HSE06@PBE predicts that the (100) surface of Ga2AlP3 (C2) (5.8 Å film) has an E_vac − E_VBM of 5.9 eV.
r2SCAN meta-GGA predicts that the (10-11) facet of Ca3Mg2Cu2As4 (#164) (top layer As, then Ca, from the bulk band edges) has an E_vac − E_VBM of 3.6 eV.
r2SCAN meta-GGA gives the (100) facet of BaAl4Sb2O12 (#87) (top layer a half layer of Ba, then 2 O, from the bulk band edges) an E_vac − E_VBM of 6.5 eV.
HSE06 hybrid DFT predicts that the (10-1) surface of CaSeO3 (P21/c) (ending in O over O and CaO, from the bulk band edges) has an E_vac − E_VBM of 7.5 eV.
r2SCAN meta-GGA gives the (010) facet of Zn3WN4 (#31) an E_vac − E_VBM of 5.6 eV.
r2SCAN meta-GGA predicts that the (010) facet of Si2Se (#63) has an E_vac − E_VBM of 4.9 eV.
r2SCAN meta-GGA gives the (110) facet of Al3O3N (#62) (top layer a half layer of Al, then Al2O3N and Al, from the bulk band edges) an E_vac − E_VBM of 5.7 eV.
r²SCAN+rVV10 predicts that the (221) facet of cubic CsGeBr3 (#221) (top layer a half layer of GeBr2, then CsBr, from the bulk band edges) has an E_vac − E_VBM of 4.2 eV.
r2SCAN meta-GGA gives the (010) facet of PbBiO2I (#63) an E_vac − E_VBM of 6.5 eV.
HSE12s gives a two-dimensional crystal of Mg2Al2Se5 (#164) (layer number N = 1) an E_vac − E_VBM of 5.5 eV.
HSE06 hybrid DFT gives the (10-10) facet of La3AgSiS7 (#173) (top layer S, then S and La, from the bulk band edges) an E_vac − E_VBM of 6.3 eV.
r²SCAN+rVV10 predicts that the (100) facet of monoclinic ZnAs2 has an E_vac − E_VBM of 4.6 eV.
HSE12 predicts that the (001) facet of VOF (#92) (4.6 Å slab) (remark: doubtful: this k-mesh is coarse for a metal) has an E_vac − E_VBM of 5.5 eV.
HSE06 hybrid DFT gives the (100) facet of Na2HgSnSe4 (#82) (10.1 Å slab) an E_vac − E_VBM of 6.0 eV.
r2SCAN meta-GGA predicts that the (100) facet of NiCoCr4S8 (#216) (top layer Cr2S4, then Co, Cr2S4 and Ni, from the bulk band edges) has an E_vac − E_VBM of 6.0 eV.
r2SCAN meta-GGA predicts that the (10-11) facet of La3FeSiS7 (#173) (top layer a half layer of S, then LaS, from the bulk band edges) has an E_vac − E_VBM of 4.5 eV.
r2SCAN meta-GGA predicts that the (011) facet of SrP2O6 (#14) (top layer a half layer of O, then O, PO, a half layer of O and O, from the bulk band edges) has an E_vac − E_VBM of 9.7 eV.
SCAN gives the (101) facet of tetragonal TlS (#140) (10.2 Å slab) an E_vac − E_VBM of 5.1 eV.
HSE06 hybrid DFT gives the (100) facet of valentinite (Sb2O3) (top layer Sb, then O, from the bulk band edges) an E_vac − E_VBM of 5.6 eV.
r2SCAN meta-GGA predicts that the (100) facet of Cs4Zn2PbSn (#59) has an E_vac − E_VBM of 1.5 eV.
HSE06 hybrid DFT predicts that the (001) facet of RbFeP2O7 (#14) (top layer a half layer of O, then a half layer of O and Rb, from the bulk band edges) has an E_vac − E_VBM of 8.6 eV.
EV93 predicts that the (11-20) surface of RbLi2BiCl6 (R-3) (13.1 Å film) (remark: doubtful: the cells may differ in a second way, such as a distortion that only some of them made, so their differences needn't come from the stated change) has an E_vac − E_VBM of 6.6 eV.
r2SCAN meta-GGA gives the (010) facet of Cd2ZnSe3 (#44) (6.3 Å slab) an E_vac − E_VBM of 5.7 eV.
HSE06 hybrid DFT gives the (001) facet of Bi2(SO4)3 (#15) (top layer Bi, then O, from the bulk band edges) an E_vac − E_VBM of 8.1 eV.
r²SCAN+D3(BJ)-ATM gives the (010) facet of CaTa2O6 (#12) (7.6 Å slab) an E_vac − E_VBM of 6.8 eV.
HSE06 hybrid DFT predicts that the (100) facet of Ba5Ti2N6 (#2) (top layer Ba, then Ba, from the bulk band edges) has an E_vac − E_VBM of 2.1 eV.
HSE06 hybrid DFT predicts that the (10-10) surface of SmH3 (P-3c1) (ending in H over SmH2, from the bulk band edges) (remark: 4f levels left out) has an E_vac − E_VBM of 2.9 eV.
DFT (PBEsol) gives the (11-20) facet of Na3LaCl6 (#148) (10.5 Å slab) an E_vac − E_VBM of 6.9 eV.
r2SCAN meta-GGA gives the (100) facet of Mg6ZrO8 (#225) (top layer O, then Mg4O2, from the bulk band edges) an E_vac − E_VBM of 5.7 eV.